| Compound | Space group | System | Theory | Remark | Result |
|---|---|---|---|---|---|
| ordered Sr2.5Ca0.5AlO4F | No. 42 | substitutional Ho impurity at the Ca site | r2SCAN with HSE06 band edges | further charges may be stable | non-4f unpaired-electron count for net charge +1 0.00; non-4f unpaired-electron count for net charge 0 1 |
| Al1 Co1 Pt1 Rh1 | No. 47 | FM configuration | LDA | doubtful | magnetic moment 0.3 Bohr magnetons per atom |
| Au1 Br4 Tl1 | No. 12 | - | LDA | - | theoretical band gap Eg 0.7 eV |
| iodide sodalite (Na4Al3Si3O12I) | - | - | r²SCAN | - | largest phonon frequency in the Brillouin zone 1096 cm^-1; first moment of the normalized phonon density of states 442 cm^-1; θD (from mean phonon frequency) 847 K; largest frequency gap in the phonon band structure 202 cm^-1; vibrational zero-point energy 82.2 meV per atom; specific isochoric heat capacity cv at T = 298 K 0.687 kJ/(kg K) |
| Ga3Al3PAs5 | Pmm2 | neutral P-on-Al antisite (site 1 of 2), 24-atom cell | WC | - | theoretical widest DOS gap near the Fermi level EF 0.215 eV; theoretical HOMO-LUMO gap 0.000 eV |
| Hf2 Mo1 Sn1 | No. 123 | - | r²SCAN | - | average interband ε₂ between 800 and 2500 nm 26 |
| Sc2(SeO3)3·3H2O | No. 161 | - | r²SCAN | - | r2SCAN band gap without spin-orbit coupling 5.07 eV |
| C2H6AlBr3Te | Pbcm | - | HSE | - | theoretical Eg (direct) 4.73 eV; theoretical band gap with SOC 4.57 eV; theoretical minimum vertical band gap in the presence of SOC 4.69 eV |
| H4 Mg1 Ni4 Pr1 | No. 31 | - | r²SCAN | metallic, and in good metals electrons carry most of the heat | bulk/shear modulus ratio 2.33; speed of longitudinal sound waves 5.28 km/s; shear-wave speed cs 2.76 km/s; average acoustic velocity 3.09 km/s; θD 424 K; theoretical minimum κL 1.3 W/(m K) |
| SrCaAu2Zn2 | P-3m1 | - | r²SCAN | - | ratio of absorption cross-section to particle volume for a small sphere suspended in water at wavelengths of 400 to 700 nm 22 μm²/μm³; ratio of absorption cross-section to particle volume for a small sphere suspended in water at wavelengths of 700 to 1350 nm 6.9 μm²/μm³ |
| AgCu2MgO2(SeO4)2 | P1 | - | r²SCAN | - | 11 component of the elastic stiffness tensor in Voigt notation 90.9 GPa; 12 component of the elastic stiffness tensor in Voigt notation 41.8 GPa; 13 component of the elastic stiffness tensor in Voigt notation 47.7 GPa; 22 component of the elastic stiffness tensor in Voigt notation 88.1 GPa; 23 component of the elastic stiffness tensor in Voigt notation 47.8 GPa; 33 component of the elastic stiffness tensor in Voigt notation 80.2 GPa |
| B2 Hf1 Ta1 | No. 38 | - | r²SCAN | - | crystal density 13.19 g/cm^3; energy relative to the most stable decomposition products 10 meV per atom; atomisation energy per atom 7.51 eV/atom; D(EF) 0.30 per eV per atom |